First-principles data

With r2SCAN, from the optical spectrum, we obtain for Cu1 F1 Se1 (P-1) (wavelength: 633, thickness: 10) an ω_p,intra of 2.74 eV.